{"compound": "trigonal PdAu2Cu9", "space_group": "P-3m1, No. 164", "method": "DFT (PBEsol)", "E_f [eV atom⁻¹]": -0.1}
{"compound": "tetragonal TmCr4Al8", "space_group": "I4/mmm, No. 139", "method": "r2SCAN meta-GGA", "NN Cr–Cr separation [angstrom]": 2.59, "minimum Cr–Al interatomic distance [angstrom]": 2.60, "NN Al–Al separation [angstrom]": 2.73, "minimum Tm–Al interatomic distance [angstrom]": 3.12}
{"compound": "monoclinic ScVTe2O8", "space_group": "P21/c, No. 14", "system": "Te-on-vanadium antisite (Te_V)", "method": "r2SCAN+rVV10 with HSE06 band edges", "zero-phonon line (ZPL) for electron capture at q = 0 [eV]": 2.18, "structural relaxation energy after a defect of charge 0 captures an electron [eV]": 1.37, "photoluminescence peak energy for radiative recombination of a conduction-band electron with the defect in charge state 0 [eV]": 0.82, "free-to-bound emission linewidth at room temperature (electron capture in charge state 0) [eV]": 0.72}
{"compound": "rhombohedral CdPdO3", "space_group": "R-3, No. 148", "method": "r2SCAN meta-GGA", "calculated direct band gap [eV]": 1.46}